Calculated properties

According to DFT (LDA), FeRhAl2 (space group P4/mmm) (remark: doubtful: it includes the strain energy of another functional's geometry) has a formation energy of -0.76 eV/atom.
According to r²SCAN+rVV10, Ba2SrCa3Te6 (space group C2/m) has a formation energy of -1.98 eV/atom.
According to DFT-HSE06, Ti2AuZn (space group No. 139) has a theoretical band gap of 0.00 eV.
At the LAK level, Ga3AsN2 (space group No. 119) shows a density of states within about 0.2 eV of the Fermi level of 0.061 states/eV per atom.
At the r²SCAN with HSE06 band edges level, the V_{Si} defect in Ca4MgSi2N6 (space group No. 70) shows a zero phonon line (hole capture at charge -1) of 1.94 eV, a relaxation energy (hole capture at charge -1) of 1.26 eV, a mean phonon energy (hole capture at charge -1) of 43 meV, a lower bound on the Huang Rhys factor (hole capture at charge -1) of 29.3, a classical barrier to nonradiative capture (hole capture at charge -1) of 0.09 eV and an emission peak if radiative (hole capture at charge -1) of 0.68 eV.
At the DFT-r2SCAN level, La3Ru2Al3 (space group No. 12) shows a resistivity times mean free path along worst axis of 37.2 ×10⁻¹⁶ Ω m².
According to DFT-r2SCAN, ZnGaAsS (space group No. 160) has an energy above hull of 40 meV/atom, a cohesive energy of 3.21 eV/atom and a density of 4.72 g/cm³.
At the DFT-r2SCAN level, Sc3NCl3 (space group No. 214) shows a density of 3.50 g/cm³, an energy above competing phases of 86 meV/atom, a cohesive energy of 4.97 eV/atom and a states at Fermi level of 0.61 per eV per atom.
At the PET-OMAD-S (machine-learned potential) level, ordered Cd0.5Zn0.5O (space group No. 115) (in the unit cell of MgZnO2) shows an elastic constant C11 of 247.7 GPa, an elastic constant C12 of 230.4 GPa, an elastic constant C13 of 231.9 GPa, an elastic constant C33 of 208.8 GPa and an elastic constant C44 of -61.54 GPa.
According to DFT-r2SCAN, TbMn6Ge6 (space group No. 191) has a plasma frequency of 2.04 eV, a rms Fermi velocity of 3.16 ×10⁵ m/s, a resistivity times mean free path of 38.9 ×10⁻¹⁶ Ω m², a lowest plasma frequency of 1.24 eV, a highest plasma frequency of 2.34 eV and a resistivity times mean free path along best axis of 30.2 ×10⁻¹⁶ Ω m².
According to DFT-r2SCAN, SrGeRuO6 (space group No. 163) has an energy above hull of 52 meV/atom, a cohesive energy of 5.01 eV/atom and a density of 4.96 g/cm³.
According to DFT-HSE06, PbSnCdSe3 (space group No. 107) (in the unit cell of PbSnZnSe3) has a density of states within about 0.2 eV of the Fermi level of 0.036 states/eV per atom.
According to HSE03, a Hf2S3(010) slab (space group No. 12) (thickness t = 10.6 Å) has a density of states within about 0.2 eV of the Fermi level of 0.385 states/eV per atom.
At the r²SCAN+D3(BJ) level, the Pb_{Sn} defect (site 2 of 2) in TiSn4S10 (space group No. 164) (1 of 16 replaced) (remark: doubtful: the cells may differ in a second way, such as a distortion that only some of them made, so their differences needn't come from the stated change) shows a theoretical widest gap near the Fermi level of 0.520 eV and a theoretical gap between filled and empty levels of 0.520 eV.
At the DFT-r2SCAN level, Y3Pd3Zn8 (space group No. 71) shows a shear modulus of 35.8 GPa, a Young's modulus of 95.4 GPa, a Poisson ratio of 0.33, a density of 7.50 g/cm³, a hydrostatic bulk modulus of 94.2 GPa and a universal anisotropy index of 0.73.
According to DFT-r2SCAN, a neutral O vacancy in SnGeO4 (space group Cmmm) (site 4h at 0.21 0 0.5, O-rich) has a formation energy of 4.17 eV.